Crystal & Space group & Method & Result \\
\hline
monoclinic Al31BSb16P16 & C2, No. 5 & HSEsol & unit cell volume (Z = 2) 3034 Å³; volume per atom 23.70 Å³ \\
SrAl2Te4 & I422 & r²SCAN+rVV10 & unit cell volume 462.3 Å³; number of atoms in the cell 14 \\